DFT results

Crystal; Space group; Method; Result
MgRuIn; Cmcm, orthorhombic; r²SCAN; "mean Bader charge (Mg) 1.56 e; mean Bader charge (Ru) -1.43 e; mean Bader charge (In) -0.13 e"
Sr₂AgAl₃Ge₄; P4̄m2, tetragonal; r²SCAN; "mean Bader charge (Sr) 1.40 e; mean Bader charge (Ag) -0.34 e; mean Bader charge (Al) 1.43 e; mean Bader charge (Ge) -1.69 e"
Zr₄CSe₅; C2/m, monoclinic; r²SCAN; "mean Bader charge (Zr) 1.89 e; mean Bader charge (C) -2.22 e; mean Bader charge (Se) -1.07 e"
Li₅VCl₈; Cmmm, orthorhombic; r2SCAN+U; "mean Bader charge (Li) 0.91 e; mean Bader charge (V) 1.78 e; mean Bader charge (Cl) -0.79 e"
Rb5ICl4; C2/m; r2SCAN+rVV10; "mean Bader charge (Rb) 0.85 e; mean Bader charge (I) -0.80 e; mean Bader charge (Cl) -0.86 e"
Cu₆OF₁₁; P1, triclinic; r²SCAN; "mean Bader charge (Cu) 1.44 e; mean Bader charge (O) -0.88 e; mean Bader charge (F) -0.71 e"
Ac2MgTiS6; C2/m; r²SCAN; "mean Bader charge (Mg) 1.71 e; mean Bader charge (Ac) 2.13 e; mean Bader charge (Ti) 1.92 e; mean Bader charge (S) -1.32 e"
CaNi4Sn2; I4/mcm; r²SCAN; "mean Bader charge (Ca) 1.39 e; mean Bader charge (Ni) -0.40 e; mean Bader charge (Sn) 0.11 e"
BaCuTiS3; Cmcm; r²SCAN; "mean Bader charge (Ba) 1.47 e; mean Bader charge (Cu) 0.47 e; mean Bader charge (Ti) 1.69 e; mean Bader charge (S) -1.21 e"
Ca3Ga8; Immm; r²SCAN; "mean Bader charge (Ca) 1.40 e; mean Bader charge (Ga) -0.53 e"
Cs₂NaAlCl₆; Fm3̄m, cubic; r2SCAN+rVV10; "mean Bader charge (Cs) 0.87 e; mean Bader charge (Na) 0.89 e; mean Bader charge (Al) 2.48 e; mean Bader charge (Cl) -0.85 e"
Ba(N₃)Br; P2₁/m, monoclinic; r²SCAN; "mean Bader charge (Ba) 1.62 e; mean Bader charge (N) -0.28 e; mean Bader charge (Br) -0.76 e"
Y₂Ni₃Ru; R3̄m, rhombohedral; r²SCAN; "mean Bader charge (Y) 1.51 e; mean Bader charge (Ni) -0.64 e; mean Bader charge (Ru) -1.11 e"
KNaZrCl6; P-31c; r2SCAN+rVV10; "mean Bader charge (K) 0.88 e; mean Bader charge (Na) 0.88 e; mean Bader charge (Zr) 2.48 e; mean Bader charge (Cl) -0.71 e"
Na2H4TeO6; C2/c; r2SCAN+rVV10; "mean Bader charge (Na) 0.89 e; mean Bader charge (H) 0.63 e; mean Bader charge (Te) 3.40 e; mean Bader charge (O) -1.28 e"
Cs₃FeBr₅; I4/mcm, tetragonal; r2SCAN+U+rVV10; "mean Bader charge (Cs) 0.84 e; mean Bader charge (Fe) 1.18 e; mean Bader charge (Br) -0.74 e"